DFT results

1. AuCuSi (No. 216), (110)-oriented surface, 4.0 Å thick film: vdW-DF3-opt1 WF 4.80 eV
2. NbGa (No. 63): r2SCAN real dielectric function ε1(633 nm) 2.5, ε2 at 633 nm 21
3. BaAg2Zn3 (P6/mmm): r2SCAN shear modulus G 21.3 GPa, Young's modulus (Y) 57.0 GPa, Poisson ratio (ν) 0.34, calculated density 7.22 g/cm^3, incompressibility K 57.9 GPa, AU 0.22
4. LaSc2O4 (Cmcm): r2SCAN B0 171 GPa
5. C14H30Cl2N4O8 (No. 1), at 1 gigapascals: r2SCAN+D3(BJ) (remark: doubtful: the cell isn't fully relaxed) softest optical mode frequency at q = 0 (negative if unstable) 39.40 cm⁻¹
6. ordered GeSe1.5S0.5 (No. 8): r2SCAN+rVV10 (remark: elastically unstable) 46 component of the elastic stiffness tensor in Voigt notation 1.6 GPa
7. BaB2Se6 (No. 64), p-type carriers: r2SCAN+SOC thermoelectric power (TEP) at 900 K with doping of 1e+18 per cubic centimetre 658 μV K⁻¹, thermoelectric power (TEP) at 900 K with doping of 1e+19 per cubic centimetre 460 μV K⁻¹, thermoelectric power (TEP) at 900 K with doping of 1e+20 per cubic centimetre 270 μV K⁻¹, thermoelectric power (TEP) at 900 K with doping of 1e+21 per cubic centimetre 112 μV K⁻¹
8. Ba4IrIn (C2/c): r2SCAN calculated density 5.97 g/cm^3, E_hull (compound itself excluded from the hull) 42 meV per atom, atomization energy per atom 3.25 eV atom⁻¹, total DOS at the Fermi energy 0.48 per eV per atom
9. half-Heusler YAuPb, n-type carriers: HSE06+SOC thermoelectric power (TEP) at 300 K with doping of 1e+18 per cubic centimetre -31 μV K⁻¹, thermoelectric power (TEP) at 300 K with doping of 1e+19 per cubic centimetre -36 μV K⁻¹, thermoelectric power (TEP) at 300 K with doping of 1e+20 per cubic centimetre -65 μV K⁻¹, thermoelectric power (TEP) at 300 K with doping of 1e+21 per cubic centimetre -35 μV K⁻¹
10. MgIr8 (No. 139), (100)-oriented surface, 8.2 Å thick film: PBEsol DOS within ~0.2 eV of EF 1.251 states/eV per atom
11. La3Y2Se6 (No. 166): r2SCAN+rVV10 N_5d(EF) of La in states/(eV·La atom) 0.96, N_4f(EF) of La in states/(eV·La atom) 0.21, N_4d(EF) of Y in states/(eV·Y atom) 0.096, N_4p(EF) of Se in states/(eV·Se atom) 0.066
12. RbCeAlS4 (No. 11): r2SCAN+rVV10 atomic volume 25.8 Å3/atom
13. ZrV2Se4 (Cm): r2SCAN magnetic moment 0.00 Bohr magnetons per atom
14. CuSb2F8 (No. 12): r2SCAN+U+rVV10 shortest Cu–F bond length 1.83 Å, shortest Sb–F bond length 2.00 Å
15. LiScTiO4 (No. 74): r2SCAN atomic volume 11.3 Å3/atom
16. Pd4Ga3Si (No. 146): r2SCAN atomic volume 14.6 Å3/atom
17. TaW2Mo (No. 71), (011)-oriented surface, half a layer of Mo termination above W: r2SCAN surface energy γ 3.75 J/m^2
18. ordered CuIn0.25Ga0.25Al0.5S2 (No. 38): PBEsol reciprocal of the direction-averaged inverse hole effective mass 0.397 m₀
19. hexagonal Fe3Sn, biaxially strained by -2.4% in the (0001) plane: r2SCAN softest optical mode frequency at q = 0 (negative if unstable) 102.1 cm⁻¹
20. BaAuGa3 (No. 63): r2SCAN N_5d(EF) of Ba in states/(eV·Ba atom) 0.38, N_5d(EF) of Au in states/(eV·Au atom) 0.096, N_4s(EF) of Ga in states/(eV·Ga atom) 0.064, N_4p(EF) of Ga in states/(eV·Ga atom) 0.31
21. Ta2CoSi2 (No. 12): r2SCAN atomic volume 13.9 Å3/atom
22. amorphous Si80Al20 oxynitride with 71% N: r2SCAN+rVV10 (remark: a learned potential made the glass) k_min(300 K) in the Cahill-Pohl model 1.5 W/m·K, Cahill minimum lattice thermal conductivity κ_min at high temperature 2.3 W/m·K, longitudinal acoustic (LA) sound velocity vLA 9.37 km/s, vT 5.42 km/s
23. Sr3Ta2TiO9 (P-3m1), N substituting for O (next to 2 Ta), 3.7% N: HSE06 DOS within ~0.4 eV of EF 0.181 states/eV per atom
24. Li2B4O7 (I41cd): revPBE+D3, Reuss's bound, as under hydrostatic pressure B0 39 GPa
25. Sr3Al2VO9 (P-3m1): r2SCAN logarithmic volume derivative of the magnetic moment -0.05, incompressibility K 181 GPa
26. C2/m Ta2Te3(20-1)/P6_3/mmc Ti2GaN(0001) junction: r2SCAN+rVV10 work of separation W_sep 1.89 J/m^2, shortest interatomic distance across the interface 2.57 Å, contact potential difference Φ(Ta2Te3) − Φ(Ti2GaN) -0.04 eV
27. BiTiSbO6 (No. 163): r2SCAN atomic volume 13.1 Å3/atom
28. Bi3(Se2O5)(SeO3)3F (P21): r2SCAN shortest Se–O bond length 1.66 Å, shortest Bi–F bond length 2.14 Å, shortest Bi–O bond length 2.26 Å
29. Fm-3m PbF2(111) on F-43m GaAs(111)B, fit 2: r2SCAN+rVV10 work of separation W_sep 0.463 J/m^2, shortest interatomic distance across the interface 1.91 Å, interface dipole potential step ΔV -0.658 eV
30. C7H8ClNO6 (No. 2): r2SCAN+rVV10 shifted to the HSE06 gap refractive index in the long-wavelength limit 1.73, high-frequency dielectric constant 2.98, n at 589 nm 1.76, long-wavelength birefringence 0.311, Δn(589 nm) 0.352, reciprocal dispersive power 27
31. C11H9Cl2N3O (No. 2): r2SCAN+rVV10 N 2p orbital occupancy per atom 3.3, DOS-weighted average of E − E_VBM over occupied N 2p states -4.01 eV, Cl 3p orbital occupancy per atom 5.0, DOS-weighted average of E − E_VBM over occupied Cl 3p states -3.00 eV
32. alpha-SnS (No. 62): r2SCAN, corrected for spin-orbit coupling ΔEf -0.48 eV atom⁻¹ [measured: formation enthalpy = -100 kJ/mol, or -0.518 eV/atom (298 K)]